When the (110) surface of TaFe4Al3 [P4/mmm] (6.2 Å film) is calculated with r2SCAN, the calculated E_gap is 0.0 eV.
We ran r2SCAN+rVV10 on cubic SrCl2(111)/β-KBiS2(10-14), coincidence cell 2 and found that its work of separation W_sep is 0.284 J/m^2, its minimum interfacial distance is 2.99 Å and its interfacial dipole is 0.487 eV.
When Mn2Fe [C2/c, No. 15] is calculated with r2SCAN, the magnetic moment is 0.0 μB per atom.
When Mg4PdPt2Au [R-3m] is calculated with r2SCAN, the spectral width of the hyperbolic regime is 0.00 eV and the average interband ε₂ between 800 and 2500 nm is 30.